Computed values

Within r²SCAN+rVV10, orthorhombic Cs₂CdBrCl₃ (Immm) is found to have a formation energy relative to the convex hull of 28 meV atom⁻¹, an atomisation energy per atom of 3.09 eV/atom and a volumetric mass density of 3.87 g/cm3.

monoclinic Na₂ZnPd₂O₆ (C2/m) was studied in r2SCAN meta-GGA, where its formation energy relative to the convex hull equals 0.0 meV atom⁻¹, its atomisation energy per atom equals 3.78 eV/atom and its volumetric mass density equals 5.40 g/cm3.

monoclinic Pm₂P₃N₇ (C2/c) was studied in r2SCAN meta-GGA (remark: 4f levels left out), where its formation energy relative to the convex hull equals 0.0 meV atom⁻¹ and its volumetric mass density equals 5.60 g/cm3.

monoclinic Na₃Ho₂ScSe₆ (C2/m) was studied in r²SCAN+rVV10 (remark: 4f levels left out), where its formation energy relative to the convex hull equals 5 meV atom⁻¹ and its volumetric mass density equals 5.28 g/cm3.

monoclinic Cs₂ZnNp₂S₆ (C2/m) was studied in r²SCAN+rVV10, where its formation energy relative to the convex hull equals 71 meV atom⁻¹, its atomisation energy per atom equals 4.42 eV/atom, its volumetric mass density equals 4.99 g/cm3 and its spin-orbit-corrected formation energy per atom equals -1.549 eV/atom.

monoclinic K₃TmSc₂S₆ (C2/m) was studied in r2SCAN meta-GGA (remark: 4f levels left out), where its formation energy relative to the convex hull equals 4 meV atom⁻¹ and its volumetric mass density equals 3.32 g/cm3.

Li2MgRuO4 (P2/m) was studied in r2SCAN meta-GGA, where its formation energy relative to the convex hull equals 16 meV atom⁻¹, its atomisation energy per atom equals 4.83 eV/atom and its volumetric mass density equals 4.58 g/cm3.

Within r2SCAN meta-GGA, Li2PtCl4 (P4/mmm) is found to have a formation energy relative to the convex hull of 149 meV atom⁻¹, an atomisation energy per atom of 3.30 eV/atom, a volumetric mass density of 3.84 g/cm3 and a spin-orbit-corrected formation energy per atom of -1.285 eV/atom.

Within r2SCAN meta-GGA, tetragonal Li₂BeCl₄ (I-42m) is found to have a formation energy relative to the convex hull of 6 meV atom⁻¹, an atomisation energy per atom of 3.63 eV/atom and a volumetric mass density of 1.80 g/cm3.

Within r²SCAN+rVV10, orthorhombic OsOF₄ (osmium oxytetrafluoride) (P2₁2₁2₁) is found to have a formation energy relative to the convex hull of 60 meV atom⁻¹, an atomisation energy per atom of 4.22 eV/atom, a volumetric mass density of 5.89 g/cm3 and a spin-orbit-corrected formation energy per atom of -1.735 eV/atom.

CeCo2Cl8 (C2/c) was studied in r²SCAN+U+rVV10, where its formation energy relative to the convex hull equals 48 meV atom⁻¹ and its volumetric mass density equals 3.54 g/cm3.

In experiments on Ge2S3I2 (trigonal), the density is 3.54 g/cm³ (calculated from X-ray cell). Within r²SCAN+rVV10, trigonal Ge₂S₃I₂ (P-3) is found to have a formation energy relative to the convex hull of 7 meV atom⁻¹, an atomisation energy per atom of 3.25 eV/atom, a volumetric mass density of 3.60 g/cm3 and a spin-orbit-corrected formation energy per atom of -0.352 eV/atom.

Within r2SCAN meta-GGA, monoclinic NaCdIn₂(PO₄)₃ (C2/c) is found to have a formation energy relative to the convex hull of 0.0 meV atom⁻¹, an atomisation energy per atom of 4.95 eV/atom and a volumetric mass density of 4.43 g/cm3.

Ba3FeF9 (Pnma) was studied in r²SCAN+U, where its formation energy relative to the convex hull equals 3 meV atom⁻¹ and its volumetric mass density equals 4.93 g/cm3.

Within r²SCAN+rVV10, Re2OCl8 (C2/m) is found to have a formation energy relative to the convex hull of 25 meV atom⁻¹, an atomisation energy per atom of 3.63 eV/atom, a volumetric mass density of 4.04 g/cm3 and a spin-orbit-corrected formation energy per atom of -0.957 eV/atom.

orthorhombic LaErTe₃ (Cmcm) was studied in r²SCAN+rVV10 (remark: 4f levels left out), where its formation energy relative to the convex hull equals 2 meV atom⁻¹, its volumetric mass density equals 6.92 g/cm3 and its spin-orbit-corrected formation energy per atom equals -1.753 eV/atom.

Within r2SCAN meta-GGA, tetragonal Sr₂YCu₃O₆ (P4/mmm) is found to have a formation energy relative to the convex hull of 31 meV atom⁻¹, an atomisation energy per atom of 5.17 eV/atom and a volumetric mass density of 5.55 g/cm3.

hexagonal Cs₂Pt (caesium platinide) (P6₃/mmc) was studied in r2SCAN meta-GGA, where its formation energy relative to the convex hull equals 66 meV atom⁻¹, its atomisation energy per atom equals 2.43 eV/atom, its volumetric mass density equals 6.71 g/cm3 and its spin-orbit-corrected formation energy per atom equals -0.016 eV/atom.

orthorhombic SrSn₂O₃ (Pcca) was studied in r²SCAN+rVV10, where its formation energy relative to the convex hull equals 139 meV atom⁻¹, its atomisation energy per atom equals 4.90 eV/atom, its volumetric mass density equals 4.60 g/cm3 and its spin-orbit-corrected formation energy per atom equals -1.993 eV/atom.

Within r²SCAN+rVV10, triclinic Y₂Ag₂USe₆ (P-1) is found to have a formation energy relative to the convex hull of 36 meV atom⁻¹, an atomisation energy per atom of 4.80 eV/atom, a volumetric mass density of 6.26 g/cm3 and a spin-orbit-corrected formation energy per atom of -1.416 eV/atom.

Within r²SCAN+U, monoclinic NaLi₂Fe(CO₃)(PO₄) (P2₁) is found to have a formation energy relative to the convex hull of 33 meV atom⁻¹ and a volumetric mass density of 2.97 g/cm3.

orthorhombic RbTlMgF₆ (Imma) was studied in r2SCAN meta-GGA, where its formation energy relative to the convex hull equals 28 meV atom⁻¹, its atomisation energy per atom equals 3.94 eV/atom, its volumetric mass density equals 4.59 g/cm3 and its spin-orbit-corrected formation energy per atom equals -2.835 eV/atom.

Within r²SCAN+rVV10, rhombohedral Rb₄LaAc₃S₈ (R-3m) is found to have a formation energy relative to the convex hull of 3 meV atom⁻¹, an atomisation energy per atom of 4.91 eV/atom, a volumetric mass density of 4.61 g/cm3 and a spin-orbit-corrected formation energy per atom of -2.182 eV/atom.

Within r²SCAN+rVV10, triclinic GaPSe₃S (P1) is found to have a formation energy relative to the convex hull of 0.0 meV atom⁻¹, an atomisation energy per atom of 3.35 eV/atom and a volumetric mass density of 4.11 g/cm3.